At the r²SCAN+D3(BJ) level, TiAsPO6F2 in P3m1 shows a unit cell volume of 145.4 Å³ and a number of formula units Z of 1.